Ga3Pt4NiSr2 (space group P-4m2) was studied in r2SCAN, where its enthalpy of formation equals -0.80 eV/atom.
Cu5Pt6Si (space group Immm) was studied in r2SCAN, where its enthalpy of formation equals -0.33 eV/atom.
Within r2SCAN, TaHfTbN4 (space group Pnma) is found to have an enthalpy of formation of -1.71 eV/atom.
Cr4AlAgS8 (space group F-43m) was studied in r2SCAN, where its enthalpy of formation equals -1.03 eV/atom.
ScCoC (space group P42/mmc) was studied in r2SCAN, where its enthalpy of formation equals -0.38 eV/atom.
TiGaF5 (space group C2/c) was studied in r2SCAN+U, where its enthalpy of formation equals -3.05 eV/atom.
Sn2Cu2ZrSc (space group P3m1) was studied in r2SCAN, where its enthalpy of formation equals -0.50 eV/atom.
CaLaCuAl (space group F-43m) was studied in r2SCAN, where its enthalpy of formation equals -0.18 eV/atom.
Pb2Rh3Ba (space group P6/mmm) was studied in RPA@r2SCAN, where its enthalpy of formation equals -0.29 eV/atom.
Within HSE06, Mn2Ba2O5 (space group P4/mmm) (remark: not the ground state; doubtful: it includes the strain energy of another functional's geometry) is found to have an enthalpy of formation of -2.25 eV/atom.
Within r2SCAN+D3(BJ), Cs6B2S5O (space group Pm) is found to have an enthalpy of formation of -1.40 eV/atom.
NbIn5Al (space group Pmm2) was studied in r2SCAN, where its enthalpy of formation equals -0.07 eV/atom.